First-principles data

trigonal Fe3Br2Cl4 [P31m] by r²SCAN+rVV10 -> net magnetic moment 0.00 μB/formula unit
hexagonal PbPdLa [P-62m] by PBE -> net magnetic moment 0.00 μB/formula unit
tetragonal Ir4CsGe3 [P4/mmm] by r²SCAN+rVV10 -> net magnetic moment 0.00 μB/formula unit
monoclinic Nb3Ta5C4 [P21/m] by r2SCAN -> net magnetic moment 0.00 μB/formula unit
tetragonal MnZr4As [P4/mcc] by PBE -> net magnetic moment 0.00 μB/formula unit
NiFe [Pm-3m] by LDA -> net magnetic moment 3.32 μB/formula unit
trigonal CrNb3Ti2N6 [P3m1] by WC (remark: another spin order may be lower) -> net magnetic moment 2.20 μB/formula unit
L10 PdFe [P4/mmm] by WC (remark: not the ground state) -> net magnetic moment 0.00 μB/formula unit
orthorhombic CuAgLu2Se4 [Pmn21] by r²SCAN+D4 -> net magnetic moment 0.00 μB/formula unit
monoclinic NpLi3O5 [C2/m] by r²SCAN+rVV10 -> net magnetic moment 0.00 μB/formula unit
trigonal La2GdO3 [P-3m1] by r2SCAN (remark: other calculations of this phase find no net moment) -> net magnetic moment 6.73 μB/formula unit
monoclinic Pt7Y3Si4 [C2/m] by r2SCAN -> net magnetic moment 0.00 μB/formula unit
cubic ZrBa6S8 [Fm-3m] by r²SCAN+rVV10 -> net magnetic moment 0.00 μB/formula unit
Rb3RhO2 [P41212] by r2SCAN (remark: the magnetic order is undecided) -> net magnetic moment 2.00 μB/formula unit
CrZn15Ge16P32 [I-4] by HSE06 (remark: the magnetic order is undecided) -> net magnetic moment 4.00 μB/formula unit
orthorhombic CuCo2Ca2O5 [Amm2] by r2SCAN (remark: another spin order may be lower) -> net magnetic moment 4.78 μB/formula unit
hexagonal Mn2ZrSr3O9 [P63/mmc] by PBE+U -> net magnetic moment 0.00 μB/formula unit
orthorhombic Ni13Gd4C4 [Cmmm] by r2SCAN -> net magnetic moment 27.24 μB/formula unit
rhombohedral Ni5Li3Si2 [R-3m] by r2SCAN -> net magnetic moment 1.37 μB/formula unit
rhombohedral ZrNiO3 [R3c] by revPBE -> net magnetic moment 0.00 μB/formula unit
rhombohedral Cu2NiCo [R3m] by r2SCAN -> net magnetic moment 2.47 μB/formula unit
KSrBiTeO6 [Pc] by r2SCAN -> net magnetic moment 0.00 μB/formula unit
tetragonal SrBaO2 [P4/mmm] by r2SCAN -> net magnetic moment 0.00 μB/formula unit
TiVF6Cl2 [Fm-3m] by LAK (remark: another spin order may be lower) -> net magnetic moment 2.44 μB/formula unit
hexagonal PtV64Si31C32 [P-6m2] by r2SCAN -> net magnetic moment 0.00 μB/formula unit
trigonal ZnBaS2 [P3m1] by r²SCAN+rVV10 -> net magnetic moment 0.00 μB/formula unit
orthorhombic Pt2ZnO5 [Pmn21] by PBEsol -> net magnetic moment 0.00 μB/formula unit
rhombohedral NbTi3B3O13 [R3] by r2SCAN -> net magnetic moment 0.00 μB/formula unit
tetragonal BiLaTe [P4/nmm] by r²SCAN+rVV10 -> net magnetic moment 0.00 μB/formula unit
tetragonal FeMgO2 [P4/mmm] by PBEsol+SOC (remark: another spin order may be lower) -> net magnetic moment 3.99 μB/formula unit
RbVOI4 [C2/m] by r²SCAN+D3(BJ) (remark: another spin order may be lower) -> net magnetic moment 1.15 μB/formula unit
tetragonal VMn2GeN [I4/mcm] by PBEsol (remark: another spin order may be lower) -> net magnetic moment 2.22 μB/formula unit